r2SCAN meta-GGA run on hafnium zirconate in P-4m2 finished: mean linear thermal expansion at 300 K = 10.8 ppm/K, mean linear thermal expansion from 300 to 1000 K = 12.0 ppm/K, fully quasi harmonic thermal expansion at 300 K = 11.8 ppm/K, mean Gruneisen parameter at 300 K = 2.11, thermal pressure at 300 K = 5.9 MPa/K, zero point swelling = 0.69 % of volume
r2SCAN meta-GGA run on orthorhombic strontium zirconium trioxide in Pnma finished: mean linear thermal expansion at 300 K = 8.2 ppm/K, mean linear thermal expansion from 300 to 1000 K = 9.3 ppm/K, fully quasi harmonic thermal expansion at 300 K = 8.5 ppm/K, mean Gruneisen parameter at 300 K = 1.58, thermal pressure at 300 K = 3.8 MPa/K, zero point swelling = 0.60 % of volume [expt.: linear thermal expansion coefficient = 9.64 10⁻⁶/K (298 to 1273 K)]
r2SCAN meta-GGA run on filled skutterudite Fe4SrSb12 finished: mean linear thermal expansion at 300 K = 13.5 ppm/K, mean linear thermal expansion from 300 to 1000 K = 14.0 ppm/K, fully quasi harmonic thermal expansion at 300 K = 14.8 ppm/K, mean Gruneisen parameter at 300 K = 1.61, thermal pressure at 300 K = 2.8 MPa/K, zero point swelling = 0.46 % of volume
r2SCAN+U run on Ti2NiO5 in Cmcm finished: mean linear thermal expansion at 300 K = 6.8 ppm/K, mean linear thermal expansion from 300 to 1000 K = 8.2 ppm/K, fully quasi harmonic thermal expansion at 300 K = 7.0 ppm/K, mean Gruneisen parameter at 300 K = 1.33, thermal pressure at 300 K = 3.6 MPa/K, zero point swelling = 0.74 % of volume